We ran r2SCAN + spin-orbit coupling on holes in Ag2HgGeS4 (space group I-42m) (remark: The undoped crystal's own electrons and holes change the coefficient by 10 μV/K or more up to 10¹⁸ per cm³ at 600 K and up to 10¹⁹ at 900 K, and the second set's often at heavier doping and lower temperature too. Those values, of which some even have their sign reversed, hang on the gap, and on giving electrons and holes the same relaxation time. r2SCAN usually makes a gap too narrow. HSE06 gives these bands a gap of 1.22 eV) and found that its S at carrier concentration 1e+18 cm⁻³ and T = 600 K is 476 uV/K, its S at carrier concentration 1e+19 cm⁻³ and T = 600 K is 523 uV/K, its S at carrier concentration 1e+20 cm⁻³ and T = 600 K is 332 uV/K and its S at carrier concentration 1e+21 cm⁻³ and T = 600 K is 156 uV/K.
We ran r2SCAN on CaAg₅Mg (space group I4̄m2) and found that its ab-plane electron-phonon resistivity at 300 K is 7.365 uOhm cm, its phonon contribution to the c-axis resistivity at 300 K is 7.293 uOhm cm, its dimensionless electron–phonon coupling λel-ph is 0.220 and its conduction-electron mean free path at 300 K is 19.54 nm.
When the (001) surface of Cs2ZrCl4Br2 (space group C2/m) (12.2 Å film) is calculated with PBEsol, the surface electron affinity is 3.24 eV.
We ran PBEsol on HSE06 bands + spin-orbit coupling on MoN₂ (space group P6₃/mmc) (at 5 GPa) and found that its hole mobility μh at 300 K (averaged over directions) is 5675 cm²/(V s), its hole mobility in the ab plane at 300 K is 5678 cm²/(V s) and its hole mobility parallel to c at T = 300 K is 5669 cm²/(V s).
We ran PBEsol on Hg₂Zn₃S₄Se (space group I4̄m2) and found that its hole eff. mass (directional harmonic avg.) is 0.176 m_0, its Voigt–Reuss–Hill shear modulus is 24.11 GPa, its Hill-averaged Young's modulus is 64.72 GPa, its C11 is 107.0 GPa and its C12 is 37.68 GPa.
We ran PET-OMat-S (machine-learned potential) on CuAgB₂Se₄ (space group P1̄) and found that its volume per atom is 20.4 Å3/atom.
When Sr₂Ca₂AsS₂Cl (space group Imm2) is calculated with PET-MAD-S 1.6 (machine-learned potential), the E_f is -2.20 eV/atom.
We ran r2SCAN+rVV10 with HSE06 band edges on a film of hexagonal GaN (101̄0) on trigonal SiO₂ (101̄0) and found that its valence band offset (GaN relative to SiO₂) is 1.84 eV and its conduction band offset (GaN relative to SiO₂) is -2.82 eV. Measurements on the interface of GaN with SiO2 find a valence band offset of 2 eV (GaN's edge is the higher, plasma oxidation of Si, XPS) and a conduction band offset of 3.6 eV (SiO2's edge is the higher, plasma oxidation of Si, XPS).
When LiBiSn2Se4 (space group P2/m) is calculated with r2SCAN+rVV10, the total DOS at the Fermi energy calculated with SOC is 0.05 per eV per atom.
We ran r2SCAN on Ni3GeP (space group Cm) and found that its n(P 3p) per atom summed over filled states is 3.7 and its centroid of the occupied P 3p PDOS (EF = 0) is -5.40 eV.
We ran AM05 on VZnGa2 (space group P4/mmm) and found that its near-Fermi-level density of states (DOS, window half-width ≈ 0.2 eV) is 0.833 states/eV per atom, its mean Fermi velocity ⟨vF⟩ is 2.790 10⁵ m/s, its near-EF spin polarization is 36.17 % and its maximum site-projected spin moment is 0.387 μB.
When a neutral Sc vacancy in ScNbPt₂Sn₂ (space group Pmn2₁) (24-atom cell, from the pure elements) is calculated with r2SCAN, the formation energy is 4.62 eV.
When Ce₄AsS₃ (space group I4/mmm) is calculated with HSE06, the theoretical band gap is 0.00 eV.
When Al₃W₄N₈ (101̄2) (space group P6₃/mmc) is calculated with r2SCAN, the work function is 4.24 eV.
We ran r2SCAN+rVV10 on AgCrP₂Se₆ (space group C2) and found that its max. phonon frequency is 496 cm⁻¹, its DOS-weighted average phonon frequency ωav is 187 cm⁻¹, its Debye temperature from the mean phonon frequency is 358 K, its largest frequency gap in the phonon band structure is 114 cm⁻¹, its zero-point energy (ZPE) is 34.7 meV atom⁻¹ and its specific isochoric heat capacity cv at T = 298 K is 0.327 J/(g K).
When NbW₂Mo₈ (space group C2/m) is calculated with r2SCAN, the volume per atom is 15.9 Å3/atom.